Crystal & Symmetry & Case & Theory & Remark & Result \\
\hline
CsGaCrF$_{6}$ & Imma & - & r²SCAN+U & - & m$_{e}$*[010] 0.76 m₀; electron mass parallel to the c-axis 0.88 m₀; electron effective mass along the a axis 1.3 m₀ \\
Sr$_{5}$Bi$_{2}$Te$_{2}$S$_{6}$ & P$\bar{3}$m1 & - & r²SCAN+rVV10 & - & net magnetic moment μ 0.0 μ_B/atom \\
In2Ti3S8 & C2/m & - & DFT-r2SCAN & - & shear modulus G 27.2 GPa; modulus of elasticity 72.2 GPa; Poisson ratio 0.32; mass density 3.77 g/cm3; bulk modulus under hydrostatic loading 68.2 GPa; A$_{U}$ 0.93 \\
LaPdSb & P6$_{3}$mc & - & r²SCAN+rVV10 & - & N(E$_{F}$) including spin-orbit coupling 0.13 per eV per atom \\
Li3TlZn4F12 & Im-3 & - & DFT-r2SCAN & - & E above hull 43 meV/atom; E$_{coh}$ per atom 3.82 eV/atom; mass density 5.30 g/cm3; heat of formation with spin-orbit effects included -2.652 eV/atom \\
Ag$_{2}$MgAsSe$_{4}$ & I$\bar{4}$ & - & r²SCAN+rVV10 & - & λ at the reflectance dip 520 nm; reflectance at the dip 22 % \\
N$_{2}$H$_{8}$AtCl & F$\bar{4}$3m & - & DFT-r2SCAN & - & length of lattice vector a 8.377 Å; mass density 3.181 g/cm3; average nearest-neighbor distance ⟨d$_{NN}$⟩ 1.292 Å; distance from hydrogen to the closest atom in its first coordination shell 1.031 Å; longest H–neighbour distance in the first coordination sphere 1.031 Å \\
K3Pr2ErTe6 & C2/m, monoclinic & - & r²SCAN+rVV10 & - & nearest-neighbour Er–Te distance 3.08 Å; nearest-neighbour Pr–Te distance 3.20 Å; nearest-neighbour K–Te distance 3.46 Å \\
NdBiO$_{2}$Cl$_{2}$ & P4/nmm & - & r²SCAN+rVV10 & - & ΔE$_{f}$ -2.5 eV/atom \\
La$_{2}$Pt$_{5}$Si & Imm2 & - & DFT-r2SCAN & - & unscreened plasma energy of the conduction electrons 4.06 eV; lowest principal unscreened plasma frequency 2.24 eV; lowest plasmon energy 11.50 eV; negative of the ratio of the real to the imaginary part of the permittivity at 633 nm 0.26; solar absorptance α$_{s}$ (opaque) 43 %; VLT (10 nm film) 28 % \\
Sr$_{3}$Al$_{2}$MoO$_{9}$ & P$\bar{3}$m1 & - & r²SCAN+SOC & - & σ/τ (undoped, 900 K) 0.00051 ×10¹⁸ per Ω m s \\
Cr$_{4}$ZnC$_{2}$As & P$\bar{6}$m2 & - & DFT-r2SCAN & metallic, and in good metals electrons carry most of the heat & B/G 1.74; longitudinal sound velocity 6.05 km s⁻¹; shear wave velocity 3.45 km s⁻¹; average acoustic velocity 3.83 km s⁻¹; Debye temperature θ$_{D}$ 498 K; minimum lattice thermal conductivity 1.4 W m⁻¹ K⁻¹ \\
BaGeTe2 & R-3m & - & DFT (LDA) & - & ΔE$_{f}$ -0.8 eV/atom \\
RuIr$_{4}$ & I4/m & - & DFT-r2SCAN & - & elastic stiffness constant C$_{16}$ -45.1 GPa \\
monoclinic HfO$_{2}$ & P2$_{1}$/c & La incorporated on the Hf sublattice, defect formation energy minimized over growth conditions & r²SCAN with HSE06 band edges & - & defect formation energy at mid-gap 1.19 eV \\
(11$\bar{2}$1) Al$_{2}$Si$_{2}$O$_{7}$ surface & P$\bar{3}$1m & - & DFT-r2SCAN & - & surface energy per unit area 1.5 J m-2 \\
C$_{12}$H$_{18}$O$_{5}$ & P$\bar{1}$ & - & r²SCAN+rVV10 & - & avg. Bader vol. (C) 7.8 Å^3; avg. Bader vol. (H) 6.1 Å^3; avg. Bader vol. (O) 14.6 Å^3 \\
Fe$_{2}$TcCl$_{8}$ & C2/m & - & DFT-HSE06 & - & magnitude of the largest Fe magnetic moment within atomic spheres 3.47 μ_B; magnitude of the largest Tc magnetic moment within atomic spheres 2.08 μ_B \\
LaBiO$_{4}$ & I4$_{1}$/a & - & DFT-r2SCAN & - & electronic dielectric constant 5.02; ionic contribution to the dielectric constant 30.9; n 2.24; birefringence 0.041; reflectivity below the band gap 0.147; electronic polarizability volume 12.3 Å³ per formula unit \\
Cs$_{6}$YTe$_{4}$ & P6$_{3}$mc & - & r²SCAN+rVV10 & - & number of electrons per f.u. not assigned to any atom 0.28 \\
TbMgCo$_{4}$ & F$\bar{4}$3m & - & DFT-PBEsol & - & majority-spin plasma energy 2.4 eV; density of states at the Fermi energy in the majority spin channel 0.12 per eV per atom; majority-spin electron–phonon coupling constant λ 0.10; electron–phonon transport coupling constant λ$_{tr}$ for majority-spin carriers 0.11; Drude plasma energy ħω_p in the minority-spin channel 2.5 eV; minority-spin density of states at the Fermi level 1.48 per eV per atom \\
Zn$_{4}$GaAl & F$\bar{4}$3m & - & DFT-r2SCAN & - & plasma energy 9.50 eV; root-mean-square Fermi velocity 12.8 ×10⁵ m/s; ρλ 7.39 ×10⁻¹⁶ Ω m² \\
SrCo$_{3}$Ga$_{2}$ & P6/mmm & - & AM05 & - & DOS near E$_{F}$ (about ±0.2 eV) 1.256 states/eV per atom; spin polarization near the Fermi level -56.51 %; maximum spin magnetic moment on a single atom 0.599 μ_B \\
Bi$_{6}$Ti$_{3}$TeO$_{18}$ & P1 & - & DFT-r2SCAN & - & E above hull 0.0 meV/atom; E$_{coh}$ per atom 4.86 eV/atom; mass density 8.20 g/cm3; heat of formation with spin-orbit effects included -1.860 eV/atom \\
Ba6Ge2NH & P21/c & - & r²SCAN+rVV10 & - & E above hull 0.0 meV/atom; E$_{coh}$ per atom 3.57 eV/atom; mass density 5.10 g/cm3 \\
B$_{2}$CS & I$\bar{4}$2d & - & DFT-r2SCAN & - & zz component of the B electric-field-gradient tensor in its principal axis system -2.20 ×10²¹ V/m²; quadrupole asymmetry parameter for boron 0.54; abs(C$_{Q}$) for B 2.16 MHz; highest nuclear quadrupole resonance frequency of boron 1.13 MHz; zz component of the C electric-field-gradient tensor in its principal axis system 0.26 ×10²¹ V/m²; quadrupole asymmetry parameter for carbon 0.00 \\
MgCoCr$_{4}$O$_{8}$ & F$\bar{4}$3m & - & r²SCAN+U & - & net magnetic moment μ 0.0 μ_B/atom \\
YGaSnSi & P4/mmm & - & DFT-HSE06 & without LO-TO splitting & maximum zone-center phonon frequency (no LO-TO splitting) 289 cm^-1 \\
CsErS$_{2}$ & R$\bar{3}$m & - & DFT-HSE06 & - & calculated band gap 3.0 eV \\
KIrS2 & - & (11-20) film, about 11 Å thick (on the ordered crystal's own axes) & WC & - & E$_{vac}$ − E$_{CBM}$ 2.9 eV \\
RuIr3O8 & Immm & - & DFT-r2SCAN & - & volume-normalised absorption cross-section of a small spherical particle in water over 400–700 nm 17 μm²/μm³; volume-normalised absorption cross-section of a small spherical particle in water over 700–1350 nm 14 μm²/μm³ \\
Sr$_{3}$Pt$_{3}$Al & Cmcm & - & DFT-r2SCAN & - & real relative permittivity (n² − k²) at 633 nm -2.9; absorptive part ε$_{2}$ of the complex permittivity for 633 nm light 9.0 \\